Calculated properties

Q: What does PBEsol+DMFT at 600 K with a fixed double counting give for Nb8Fe7CoSb8 in F-43m, no. 216 (double counting: fixed, bands: pbesol, kelvin: 600)?
A: The magnetic-ion PDOS normalized to the total DOS at the poorer DMFT gap edge (0 when the gap is absent or determined by a wide band) is 0.00 %.